DFT results

When CaCoGa (space group P4/nmm) is calculated with r²SCAN, the energy above hull is 75 meV/atom, the cohesive energy is 3.50 eV/atom, the states at Fermi level is 0.47 per eV per atom, the unenhanced Sommerfeld coefficient is 3.30 mJ/(mol K²) and the density is 4.64 g/cm³.
We ran r²SCAN on Y2MgNi2 (space group #71) and found that its energy above hull is 27 meV/atom, its cohesive energy is 4.15 eV/atom, its states at Fermi level is 0.69 per eV per atom, its unenhanced Sommerfeld coefficient is 8.10 mJ/(mol K²) and its density is 5.33 g/cm³.
When MnPd9Sn2 (space group #123) is calculated with r²SCAN, the energy above hull is 14 meV/atom, the cohesive energy is 4.33 eV/atom, the states at Fermi level is 0.58 per eV per atom, the unenhanced Sommerfeld coefficient is 16.4 mJ/(mol K²), the density is 11.06 g/cm³ and the formation energy with spin-orbit coupling is -0.436 eV/atom.
When Sr5Pt2Au2 (space group Cmce) is calculated with r²SCAN, the energy above hull is 12 meV/atom, the cohesive energy is 3.82 eV/atom, the states at Fermi level is 0.43 per eV per atom, the unenhanced Sommerfeld coefficient is 9.09 mJ/(mol K²), the density is 7.62 g/cm³ and the formation energy with spin-orbit coupling is -0.769 eV/atom.
We ran r²SCAN on Y4Pd2Ga5 (space group #10) and found that its energy above hull is 157 meV/atom, its cohesive energy is 4.24 eV/atom, its states at Fermi level is 0.53 per eV per atom, its unenhanced Sommerfeld coefficient is 13.6 mJ/(mol K²) and its density is 6.53 g/cm³.
We ran r²SCAN on EuMg2Cu9 (space group #194) and found that its energy above hull is 0.0 meV/atom, its cohesive energy is 3.51 eV/atom, its states at Fermi level is 0.43 per eV per atom, its unenhanced Sommerfeld coefficient is 12.1 mJ/(mol K²) and its density is 7.36 g/cm³.
When VW4Mo (space group #164) is calculated with r²SCAN, the energy above hull is 1 meV/atom, the cohesive energy is 7.10 eV/atom, the states at Fermi level is 0.37 per eV per atom, the unenhanced Sommerfeld coefficient is 5.22 mJ/(mol K²), the density is 15.84 g/cm³ and the formation energy with spin-orbit coupling is -0.064 eV/atom.
We ran r²SCAN+rVV10 on Y6GaBi2 (space group #189) and found that its energy above hull is 0.0 meV/atom, its cohesive energy is 4.54 eV/atom, its states at Fermi level is 0.72 per eV per atom, its unenhanced Sommerfeld coefficient is 15.30 mJ/(mol K²), its density is 6.60 g/cm³ and its formation energy with spin-orbit coupling is -0.724 eV/atom.
We ran r²SCAN on Sc4ZnS2 (space group #63) and found that its energy above hull is 8 meV/atom, its cohesive energy is 4.69 eV/atom, its states at Fermi level is 0.73 per eV per atom, its unenhanced Sommerfeld coefficient is 11.97 mJ/(mol K²) and its density is 3.75 g/cm³.
When ScVN2 (space group R-3m) is calculated with r²SCAN, the energy above hull is 53 meV/atom, the cohesive energy is 6.28 eV/atom, the states at Fermi level is 0.21 per eV per atom, the unenhanced Sommerfeld coefficient is 2.00 mJ/(mol K²) and the density is 5.14 g/cm³.
We ran r²SCAN on Y2GeSi (space group P21/m) and found that its energy above hull is 7 meV/atom, its cohesive energy is 5.13 eV/atom, its states at Fermi level is 0.46 per eV per atom, its unenhanced Sommerfeld coefficient is 4.32 mJ/(mol K²) and its density is 5.20 g/cm³.
We ran r²SCAN on FeIr2 (space group #12) and found that its energy above hull is 50 meV/atom, its cohesive energy is 6.40 eV/atom, its states at Fermi level is 0.70 per eV per atom, its unenhanced Sommerfeld coefficient is 4.92 mJ/(mol K²), its density is 17.95 g/cm³ and its formation energy with spin-orbit coupling is -0.096 eV/atom.
We ran r²SCAN on Cu2GeF6 (space group P42/mnm) and found that its energy above hull is 151 meV/atom, its cohesive energy is 3.81 eV/atom, its states at Fermi level is 0.07 per eV per atom, its unenhanced Sommerfeld coefficient is 1.44 mJ/(mol K²) and its density is 4.66 g/cm³.
When BiCd2ZrO6 (space group #146) is calculated with r²SCAN, the energy above hull is 75 meV/atom, the cohesive energy is 4.60 eV/atom, the states at Fermi level is 0.17 per eV per atom, the unenhanced Sommerfeld coefficient is 3.9 mJ/(mol K²), the density is 7.50 g/cm³ and the formation energy with spin-orbit coupling is -1.835 eV/atom.
When Mg5PdSn (space group #123) is calculated with r²SCAN, the energy above hull is 99 meV/atom, the cohesive energy is 2.53 eV/atom, the states at Fermi level is 0.30 per eV per atom, the unenhanced Sommerfeld coefficient is 5.04 mJ/(mol K²), the density is 3.84 g/cm³ and the formation energy with spin-orbit coupling is -0.251 eV/atom.
When Y2AsSe (space group #166) is calculated with r²SCAN, the energy above hull is 0.0 meV/atom, the cohesive energy is 5.39 eV/atom, the states at Fermi level is 0.34 per eV per atom, the unenhanced Sommerfeld coefficient is 3.20 mJ/(mol K²) and the density is 5.65 g/cm³.
When ordered SrPd2As0.5P1.5 (space group #115) is calculated with r²SCAN, the energy above hull is 60 meV/atom, the cohesive energy is 4.14 eV/atom, the states at Fermi level is 0.48 per eV per atom, the unenhanced Sommerfeld coefficient is 5.60 mJ/(mol K²) and the density is 6.87 g/cm³.
We ran r²SCAN on La2IrGa3 (space group #8) and found that its energy above hull is 69 meV/atom, its cohesive energy is 4.68 eV/atom, its states at Fermi level is 0.59 per eV per atom, its unenhanced Sommerfeld coefficient is 8.34 mJ/(mol K²), its density is 8.35 g/cm³ and its formation energy with spin-orbit coupling is -0.766 eV/atom.
When La4As2PSe (space group #10) is calculated with r²SCAN+rVV10, the energy above hull is 6 meV/atom, the cohesive energy is 5.65 eV/atom, the states at Fermi level is 0.26 per eV per atom, the unenhanced Sommerfeld coefficient is 4.80 mJ/(mol K²) and the density is 5.91 g/cm³.
We ran r²SCAN+rVV10 on MnVTe4 (space group #10) and found that its energy above hull is 40 meV/atom, its cohesive energy is 3.51 eV/atom, its states at Fermi level is 0.37 per eV per atom, its unenhanced Sommerfeld coefficient is 5.28 mJ/(mol K²), its density is 6.50 g/cm³ and its formation energy with spin-orbit coupling is -0.440 eV/atom.
When ordered Mg1.5Zn3.5Al (space group #166) is calculated with r²SCAN, the energy above hull is 62 meV/atom, the cohesive energy is 1.95 eV/atom, the states at Fermi level is 0.24 per eV per atom, the unenhanced Sommerfeld coefficient is 3.42 mJ/(mol K²) and the density is 4.94 g/cm³.
We ran r²SCAN on Mg2InSi (space group #11) and found that its energy above hull is 133 meV/atom, its cohesive energy is 2.64 eV/atom, its states at Fermi level is 0.26 per eV per atom, its unenhanced Sommerfeld coefficient is 2.48 mJ/(mol K²) and its density is 3.78 g/cm³.
We ran r²SCAN on Cu3AgAl2 (space group #15) and found that its energy above hull is 90 meV/atom, its cohesive energy is 3.73 eV/atom, its states at Fermi level is 0.21 per eV per atom, its unenhanced Sommerfeld coefficient is 2.94 mJ/(mol K²) and its density is 7.28 g/cm³.
When ordered SrAu3In0.5Al0.5 (space group #12) is calculated with r²SCAN, the energy above hull is 91 meV/atom, the cohesive energy is 3.57 eV/atom, the states at Fermi level is 0.41 per eV per atom, the unenhanced Sommerfeld coefficient is 4.90 mJ/(mol K²), the density is 10.3 g/cm³ and the formation energy with spin-orbit coupling is -0.560 eV/atom.